{"compound": "Au4Zn4Ge", "space_group": "I4/mmm", "method": "r²SCAN", "density [g/cm³]": 12.83, "mean distance to the nearest neighbour [Å]": 2.772, "lattice constant a [Å]": 8.571, "lattice constant c [Å]": 3.955, "mean distance from the Zn site to its 12 nearest neighbours [Å]": 2.819}
{"compound": "trigonal Re₃TcRu₂B₉", "space_group": "P3m1", "method": "Meep, on r2SCAN", "wire-grid extinction ratio at 248 nm [dB]": 40.5, "wire-grid transmittance at 248 nm [%]": 40}
{"compound": "YNi3AlB", "space_group": "P6/mmm", "method": "r²SCAN", "volume [Å³/atom]": 13}
{"compound": "orthorhombic MnAl₂AsO₈", "space_group": "Cmmm", "method": "r2SCAN+U", "elastic constant (C44) [GPa]": 136, "elastic constant (C55) [GPa]": 160, "elastic constant (C66) [GPa]": 77.1}